Computed values

compound	symmetry	theory	site moments (V) [μB]
C2Ge2Ti3V	P3m1, No. 156	r2SCAN	0.42